Computed values

## a-Fe74Si13B9Zr3Cu1
r2SCAN meta-GGA results
remark: a learned potential made the glass
S_vib(300 K): 3.19 k_B per atom
zero-point vibrational energy: 44.6 meV/atom

## melt-quenched amorphous Se45Ge26Te22Ag7
r2SCAN+rVV10 results
remark: a learned potential made the glass
S_vib(300 K): 5.20 k_B per atom
zero-point vibrational energy: 24.3 meV/atom

## melt-quenched amorphous Se68Ge20Sb12
r2SCAN+rVV10 results
remark: a learned potential made the glass
S_vib(300 K): 5.00 k_B per atom
zero-point vibrational energy: 26.6 meV/atom

## melt-quenched amorphous SnO2-ZnO-In2O3 (37.6 mol% ZnO and 7.5 mol% In2O3, balance SnO2)
r2SCAN+rVV10 results
remark: a learned potential made the glass
S_vib(300 K): 2.54 k_B per atom
zero-point vibrational energy: 64.3 meV/atom

## melt-quenched amorphous GeO2-SnO2-In2O3-ZnO (molar ratio 32.8:30.5:13:23.7)
r2SCAN+rVV10 results
remark: a learned potential made the glass
S_vib(300 K): 2.47 k_B per atom
zero-point vibrational energy: 68.5 meV/atom

## melt-quenched amorphous Al2O3-SiO2 (molar ratio 39.9:60.1)
r2SCAN+rVV10 results
remark: a learned potential made the glass
S_vib(300 K): 1.66 k_B per atom
zero-point vibrational energy: 97.4 meV/atom

## a-Co44Fe43B13
r2SCAN meta-GGA results
remark: a learned potential made the glass
S_vib(300 K): 3.26 k_B per atom
zero-point vibrational energy: 43.9 meV/atom

## melt-quenched amorphous SiO2-TiO2-Li2O (molar ratio 71.7:21.4:7)
r2SCAN+rVV10 results
remark: a learned potential made the glass
S_vib(300 K): 1.83 k_B per atom
zero-point vibrational energy: 95.9 meV/atom

## melt-quenched amorphous Bi2O3-PbO-Al2O3 (molar ratio 41.4:43.8:14.8)
r2SCAN+rVV10 results
remark: a learned potential made the glass
S_vib(300 K): 3.43 k_B per atom
zero-point vibrational energy: 54.1 meV/atom

## melt-quenched amorphous TiO2-La2O3 (molar ratio 86.4:13.6)
r2SCAN+rVV10 results
remark: a learned potential made the glass
S_vib(300 K): 2.27 k_B per atom
zero-point vibrational energy: 70.4 meV/atom

## melt-quenched amorphous Se46Te26As20In8
r2SCAN+rVV10 results
remark: a learned potential made the glass
S_vib(300 K): 5.41 k_B per atom
zero-point vibrational energy: 22.6 meV/atom

## amorphous Ta75La19Zn6 oxide
r2SCAN+rVV10 results
remark: a learned potential made the glass
S_vib(300 K): 2.59 k_B per atom
zero-point vibrational energy: 68.4 meV/atom

## melt-quenched amorphous SiO2-GeO2-Al2O3 (molar ratio 64.5:26.2:9.3)
r2SCAN+rVV10 results
remark: a learned potential made the glass
S_vib(300 K): 1.85 k_B per atom
zero-point vibrational energy: 96.3 meV/atom

## amorphous Co70Hf18Al12
r2SCAN meta-GGA results
remark: a learned potential made the glass
S_vib(300 K): 3.82 k_B per atom
zero-point vibrational energy: 34.6 meV/atom

## melt-quenched amorphous Nb2O5-La2O3 (molar ratio 71:29)
r2SCAN+rVV10 results
remark: a learned potential made the glass
S_vib(300 K): 2.53 k_B per atom
zero-point vibrational energy: 67.6 meV/atom

## melt-quenched amorphous Sb50S30Ga13Si7
r2SCAN+rVV10 results
remark: a learned potential made the glass; the alloy has partly unmixed
S_vib(300 K): 4.59 k_B per atom
zero-point vibrational energy: 32.0 meV/atom